{"formula": "tetragonal CdZnGe2P4", "sg": "I-4, No. 82", "case": "V_P center", "xc": "HSE06 hybrid DFT", "transition level above valence band (+1/0) [eV]": 0.49, "transition level below conduction band (+1/0) [eV]": 1.36, "transition level above valence band (0/-1) [eV]": 0.75, "transition level below conduction band (0/-1) [eV]": 1.09}
{"formula": "orthorhombic Cd4Te3Se", "sg": "Pmm2, No. 25", "case": "Te_i center", "xc": "HSE06 hybrid DFT", "remark": "further charges may be stable", "transition level above valence band (+2/0) [eV]": 0.16, "transition level below conduction band (+2/0) [eV]": 1.24}
{"formula": "CdGeN2", "sg": "Pna21", "case": "Ge on Cd's site", "xc": "r2SCAN with HSE06 band edges", "remark": "further charges may be stable", "transition level above valence band (+2/+1) [eV]": 2.19, "transition level below conduction band (+2/+1) [eV]": 0.07, "transition level above valence band (+1/0) [eV]": 2.25, "transition level below conduction band (+1/0) [eV]": 0.02}
{"formula": "beta-GaS", "sg": "P63/mmc", "case": "As on S's site", "xc": "HSE06 hybrid DFT", "transition level above valence band (0/-1) [eV]": 0.54, "transition level below conduction band (0/-1) [eV]": 1.86}
{"formula": "orthorhombic Dy2OS2", "sg": "Pnma, No. 62", "case": "Dy_i center", "xc": "r2SCAN with HSE06 band edges", "remark": "4f levels left out", "transition level above valence band (+3/+2) [eV]": 2.12, "transition level below conduction band (+3/+2) [eV]": 1.01, "transition level above valence band (+2/+1) [eV]": 2.69, "transition level below conduction band (+2/+1) [eV]": 0.44, "transition level above valence band (+1/0) [eV]": 3.00, "transition level below conduction band (+1/0) [eV]": 0.13}
{"formula": "tetragonal MgIn2SnAs4", "sg": "I-42m, No. 121", "case": "Al_Mg center", "xc": "HSE06 hybrid DFT", "transition level above valence band (+1/0) [eV]": 0.92, "transition level below conduction band (+1/0) [eV]": 0.00}
{"formula": "rhombohedral Mg2SeS", "sg": "R-3m, No. 166", "case": "Yb_Mg center", "xc": "r2SCAN with HSE06 band edges", "transition level above valence band (+1/0) [eV]": 1.27, "transition level below conduction band (+1/0) [eV]": 1.62}
{"formula": "amorphous Ge0.3333O0.6667", "case": "As_Ge center, averaged over sites", "xc": "HSE06 hybrid DFT", "remark": "this method failed its lab check; a learned potential made the glass", "transition level above valence band (+1/0) [eV]": 3.98, "transition level below conduction band (+1/0) [eV]": 1.25, "transition level above valence band (0/-1) [eV]": 3.02, "transition level below conduction band (0/-1) [eV]": 2.21, "transition level above valence band (+1/-1) [eV]": 3.50, "transition level below conduction band (+1/-1) [eV]": 1.73}